| Crystal | Space group | Functional | Result | experiment |
|---|---|---|---|---|
| CoCeKF<sub>6</sub> | P-31c | r2SCAN+U shifted to the HSE06 gap | RI (long-wavelength limit) 1.43; clamped-ion dielectric permittivity ε(∞) 2.04; refractive index n (λ = 589 nm) 1.44; long-wavelength birefringence 0.038; optical birefringence at 589 nm 0.039; Abbe coefficient 85 | - |
| La2CoInO6 | P21/c | r2SCAN+U shifted to the HSE06 gap | RI (long-wavelength limit) 2.18; clamped-ion dielectric permittivity ε(∞) 4.75; refractive index n (λ = 589 nm) 2.24; long-wavelength birefringence 0.025; optical birefringence at 589 nm 0.027; Abbe coefficient 25 | - |
| HgSrTl<sub>2</sub>Br<sub>6</sub> | R3 | r2SCAN+rVV10 shifted to the HSE06 gap | RI (long-wavelength limit) 2.01; clamped-ion dielectric permittivity ε(∞) 4.04; refractive index n (λ = 589 nm) 2.09; long-wavelength birefringence 0.050; optical birefringence at 589 nm 0.057; Abbe coefficient 16 | - |
| SnBaBr<sub>6</sub> | C2/m | r2SCAN+rVV10 shifted to the HSE06 gap | RI (long-wavelength limit) 2.06; clamped-ion dielectric permittivity ε(∞) 4.25; refractive index n (λ = 589 nm) 2.20; long-wavelength birefringence 0.164; optical birefringence at 589 nm 0.238; lowest photon energy with direct absorption coefficient α<sub>dir</sub> ≥ 1 μm⁻¹ 2.49 eV | - |
| Ca<sub>7</sub>H<sub>12</sub>At<sub>2</sub> | P-6 | r2SCAN shifted to the HSE06 gap+SOC | RI (long-wavelength limit) 2.14; clamped-ion dielectric permittivity ε(∞) 4.59; refractive index n (λ = 589 nm) 2.24; long-wavelength birefringence 0.030; optical birefringence at 589 nm 0.046; Abbe coefficient 16 | - |
| Tl<sub>6</sub>OSe<sub>2</sub> | C2/m | r2SCAN+rVV10 shifted to the HSE06 gap | RI (long-wavelength limit) 3.68; clamped-ion dielectric permittivity ε(∞) 13.5; refractive index n (λ = 589 nm) 4.37; long-wavelength birefringence 0.325; optical birefringence at 589 nm 0.958; lowest photon energy with direct absorption coefficient α<sub>dir</sub> ≥ 1 μm⁻¹ 1.03 eV | - |
| Cs2KPuCl6 | P21/c | r2SCAN+rVV10 shifted to the HSE06 gap | RI (long-wavelength limit) 1.58; clamped-ion dielectric permittivity ε(∞) 2.51; refractive index n (λ = 589 nm) 1.60; long-wavelength birefringence 0.006; optical birefringence at 589 nm 0.006; Abbe coefficient 58 | - |
| RbGeCl<sub>3</sub> | P2<sub>1</sub>/m | r2SCAN+rVV10 shifted to the HSE06 gap | RI (long-wavelength limit) 1.80; clamped-ion dielectric permittivity ε(∞) 3.25; refractive index n (λ = 589 nm) 1.85; long-wavelength birefringence 0.080; optical birefringence at 589 nm 0.095; Abbe coefficient 25 | - |
| C<sub>16</sub>H<sub>15</sub>NO<sub>2</sub> | P-1 | r2SCAN+rVV10 shifted to the HSE06 gap | RI (long-wavelength limit) 1.76; clamped-ion dielectric permittivity ε(∞) 3.11; refractive index n (λ = 589 nm) 1.82; long-wavelength birefringence 0.278; optical birefringence at 589 nm 0.317; Abbe coefficient 20 | - |
| MnK<sub>4</sub>Cl<sub>6</sub> | Im-3m | r2SCAN+U+rVV10 shifted to the HSE06 gap | RI (long-wavelength limit) 1.57; clamped-ion dielectric permittivity ε(∞) 2.46; refractive index n (λ = 589 nm) 1.59; Abbe coefficient 45; lowest photon energy with direct absorption coefficient α<sub>dir</sub> ≥ 1 μm⁻¹ 6.07 eV; theoretical absorption onset energy minus bandgap 1.17 eV | MnK4Cl6 (chlormanganokalite, R-3c): refractive index 1.59 (at 589 nm, mean index, very low birefringence) |
| Nb<sub>2</sub>CuSr<sub>3</sub>O<sub>9</sub> | C2/m | r2SCAN shifted to the HSE06 gap | RI (long-wavelength limit) 2.00; clamped-ion dielectric permittivity ε(∞) 3.98; refractive index n (λ = 589 nm) 2.03; long-wavelength birefringence 0.053; optical birefringence at 589 nm 0.061; Abbe coefficient 40 | - |
| SrZnV(PO4)2 | P-1 | r2SCAN+U shifted to the HSE06 gap | RI (long-wavelength limit) 1.72; clamped-ion dielectric permittivity ε(∞) 2.95; refractive index n (λ = 589 nm) 1.73; long-wavelength birefringence 0.032; optical birefringence at 589 nm 0.034; Abbe coefficient 59 | - |
| C<sub>16</sub>H<sub>12</sub>N<sub>2</sub>O<sub>5</sub> | P-1 | r2SCAN+rVV10 shifted to the HSE06 gap | RI (long-wavelength limit) 1.82; clamped-ion dielectric permittivity ε(∞) 3.31; refractive index n (λ = 589 nm) 1.92; long-wavelength birefringence 0.234; optical birefringence at 589 nm 0.261; lowest photon energy with direct absorption coefficient α<sub>dir</sub> ≥ 1 μm⁻¹ 2.20 eV | - |
| MnSr<sub>2</sub>BaSe<sub>4</sub> | Cmcm | r2SCAN+rVV10 shifted to the HSE06 gap | RI (long-wavelength limit) 2.24; clamped-ion dielectric permittivity ε(∞) 5.02; refractive index n (λ = 589 nm) 2.36; long-wavelength birefringence 0.024; optical birefringence at 589 nm 0.025; Abbe coefficient 13 | - |
| GaGeI | Cmcm | r2SCAN+rVV10 shifted to the HSE06 gap | RI (long-wavelength limit) 3.02; clamped-ion dielectric permittivity ε(∞) 9.15; refractive index n (λ = 589 nm) 2.92; long-wavelength birefringence 0.604; optical birefringence at 589 nm 0.325; lowest photon energy with direct absorption coefficient α<sub>dir</sub> ≥ 1 μm⁻¹ 0.97 eV | - |
| FeZnBiLaO<sub>6</sub> | Pc | r2SCAN+U shifted to the HSE06 gap | RI (long-wavelength limit) 2.60; clamped-ion dielectric permittivity ε(∞) 6.76; refractive index n (λ = 589 nm) 2.89; long-wavelength birefringence 0.209; optical birefringence at 589 nm 0.721; lowest photon energy with direct absorption coefficient α<sub>dir</sub> ≥ 1 μm⁻¹ 1.21 eV | - |